compound & space group & method & result \\
\hline
alpha-LiAlO2 & - & rigid-ion Morse (force field) & volume of the unit cell (hexagonal axes, Z = 3) 95.34 Å³ \\
orthorhombic Ga4N2PAs & Pmm2, No. 25 & r2SCAN+D3(BJ) & unit cell volume 160.8 Å³; number of atoms in the cell 8; volume per atom 20.10 Å³ \\